DFT results

Calculations on a rock-salt ThP (100)/rhombohedral MoB₂ (101̄1) stack with r2SCAN+rVV10 yield a work of separation W_sep of 2.65 J/m2, a d_min (film–substrate) of 2.12 angstrom and a work function difference (ThP minus MoB₂) of -1.51 eV.
Calculations on a hexagonal ScB₂ (101̄1)/fcc Cu (111) stack, coincidence cell 4 with r2SCAN+rVV10 yield a work of separation W_sep of 3.08 J/m2, a d_min (film–substrate) of 2.17 angstrom and a work function difference (ScB₂ minus Cu) of -1.14 eV.
With r2SCAN+rVV10, we obtain for a tetragonal ZnSnAs₂ (100)/cubic GaAs (100) stack, coincidence cell 2 an ideal work of separation of 1.95 J/m2, a closest approach of atoms across the junction of 2.41 angstrom and an interfacial dipole of -0.40 eV.
Calculations on a monoclinic MoO₂ (100)/tetragonal Zr₉S₂ (101) stack, coincidence cell 2 with r2SCAN+rVV10 yield a work of separation W_sep of 3.27 J/m2, a d_min (film–substrate) of 2.05 angstrom and a work function difference (MoO₂ minus Zr₉S₂) of 0.729 eV.
With r2SCAN+rVV10, we obtain for a CsCl-type NdCd (100)/tetragonal Ba₄As₂O (001) stack (remark: this method failed a lab check: work of separation) a work of separation W_sep of 0.91 J/m2.
With r2SCAN+rVV10, we obtain for a cubic Ti₂C (100)/cubic SrS (100) stack (remark: this method failed a lab check: work of separation) a work of separation W_sep of 0.964 J/m2.
Calculations on a hexagonal Ti (101̄0)/cubic ZrN (100) stack with r2SCAN+rVV10 yield a work of separation W_sep of 3.42 J/m2, a d_min (film–substrate) of 2.12 angstrom and a work function difference (Ti minus ZrN) of 1.89 eV.
With r2SCAN+rVV10, we obtain for a cubic Co₂MnSi (110)/fcc Ag (110) stack a work of separation W_sep of 2.52 J/m2, a d_min (film–substrate) of 2.60 angstrom and a work function difference (Co₂MnSi minus Ag) of 0.49 eV.
Calculations on I41md TaAs(101) on P-3m1 Li2CeN2(10-11) with r2SCAN+rVV10 (remark: this method failed a lab check: work of separation) yield a work of separation W_sep of 2.08 J/m2.
With r2SCAN+rVV10, we obtain for a V (110)/YOF (0001) stack (remark: this method failed a lab check: a work of adhesion's change between two substrates) a work of separation W_sep of 0.700 J/m2, a work of adhesion (capped at twice the metal surface energy) of 0.703 J/m2 and a wetting angle θ of 139 °.
Calculations on a Cr (110)/Ta₂O₅ (110) stack with r2SCAN+rVV10 (remark: this method failed a lab check: a work of adhesion's change between two substrates) yield a work of separation W_sep of 1.79 J/m2, a work of adhesion (capped at twice the metal surface energy) of 1.79 J/m2 and a wetting angle θ of 115 °.
With r2SCAN+rVV10, we obtain for an enargite-type Cu₃PSe₄ (010)/fluorite CaF₂ (111) stack a work of separation W_sep of 0.330 J/m2, a d_min (film–substrate) of 2.43 angstrom and an interfacial dipole of 0.433 eV.
With r2SCAN+rVV10, we obtain for a hexagonal Mg (0001)/chalcopyrite MgGeAs₂ (110) stack (remark: this method failed a lab check: work of separation) a work of separation W_sep of 1.13 J/m2.
With r2SCAN+rVV10, we obtain for Au(111) on TiO2(001) (anatase structure) (remark: this method failed a lab check: a work of adhesion's change between two substrates) a work of separation W_sep of 0.68 J/m2, a work of adhesion (capped at twice the metal surface energy) of 0.68 J/m2 and a wetting angle θ of 116 °. In the lab, Au on TiO2 shows a work of adhesion of 0.54 J/m² ((110) face, solid metal particles, ultrahigh vacuum, GISAXS particle shape).
With r2SCAN+rVV10, we obtain for a tetragonal AgInS₂ (110)/tetragonal AgInSe₂ (110) stack, coincidence cell 2 an ideal work of separation of 1.02 J/m2, a closest approach of atoms across the junction of 2.50 angstrom and an interfacial dipole of 0.09 eV.
With r2SCAN+rVV10, we obtain for a CsCl-type ThTe (100)/tetragonal Sr₂TiO₄ (001) stack (remark: this method failed a lab check: work of separation) a work of separation W_sep of 2.19 J/m2.
Calculations on a fcc Cu (111)/trigonal TiTe₂ (0001) stack with r2SCAN+rVV10 yield a work of separation W_sep of 1.23 J/m2, a d_min (film–substrate) of 2.52 angstrom and a work function difference (Cu minus TiTe₂) of -0.113 eV.
Calculations on a tetragonal Ba₃SiO₅ (001)/monoclinic BiVO₄ (010) stack with r2SCAN+rVV10 yield a work of separation W_sep of 1.24 J/m2, a d_min (film–substrate) of 2.05 angstrom and an interfacial dipole of -3.89 eV.
Calculations on an orthorhombic BaTiO₃ (100)/cubic TiNiSn (110) stack, coincidence cell 2 with r2SCAN+rVV10 yield a work of separation W_sep of 1.76 J/m2, a d_min (film–substrate) of 1.94 angstrom and an interfacial dipole of -0.259 eV.
With r2SCAN+rVV10, we obtain for a fcc Pd (111)/cubic CoSi₂ (111) stack a work of separation W_sep of 4.18 J/m2, a d_min (film–substrate) of 2.23 angstrom and a work function difference (Pd minus CoSi₂) of 0.105 eV.
Calculations on a tetragonal LaOF (100)/orthorhombic BaPbO₃ (001) stack with r2SCAN+rVV10 yield a work of separation W_sep of 1.50 J/m2, a d_min (film–substrate) of 2.20 angstrom and an interfacial dipole of -0.88 eV.
Calculations on Fm-3m ThP(100) on R-3c AlF3(11-20) with r2SCAN+rVV10 (remark: this method failed a lab check: work of separation) yield a work of separation W_sep of 0.794 J/m2.
With r2SCAN+rVV10, we obtain for a fcc Au (111)/orthorhombic MgGeN₂ (100) stack (remark: this method failed a lab check: work of separation) a work of separation W_sep of 1.57 J/m2.
Calculations on an antifluorite Mg₂Si (111)/monoclinic As₂Te₃ (001) stack with r2SCAN+rVV10 yield a work of separation W_sep of 0.67 J/m2, a d_min (film–substrate) of 2.38 angstrom and an interfacial dipole of -1.44 eV.